Calculations on K$_{2}$Tl$_{3}$InBr$_{6}$ (space group C2, #5) with DFT-r2SCAN yield a unit-cell volume of 883.2 Å³, a number of formula units Z of 2 and a volume per atom of 36.80 Å³.
Calculations on Bi$_{2}$O$_{3}$ (space group R$\bar{3}$m, #166) with DFT-PBE yield a unit-cell volume (hexagonal axes, 15 atoms) of 304.8 Å³.
Calculations on Ba$_{2}$BiNbO$_{6}$ (space group Amm2, #38) with SevenNet-0 (machine-learned potential) yield a unit cell volume (20 atoms) of 350.0 Å³.
With PET-MAD-S 1.6 (machine-learned potential), we obtain for NaPSeTe (space group R3m, #160) a unit cell volume (hexagonal axes) of 292.1 Å³ and a number of formula units Z of 3.
With r2SCAN+D3(BJ), we obtain for In4Se3S (space group P3m1) a cell volume of 230.9 Å³ and a number of formula units Z of 1.
Calculations on GeSi$_{2}$ (space group P3m1, #156) with GFN1-xTB (tight binding) yield a unit cell volume (12 atoms) of 272.3 Å³ and a volume per atom of 22.69 Å³.
Calculations on Mg$_{2}$SnSiN$_{4}$ (space group I$\bar{4}$, #82) with PET-OMat-S+D3(BJ) (machine-learned potential) yield a unit-cell volume of 195.3 Å³ and a number of formula units Z of 2.
Calculations on Fe5PdPt6 (space group Immm) with DFT-PBEsol yield a cell volume of 328.4 Å³, a number of formula units Z of 2 and a volume per atom of 13.68 Å³.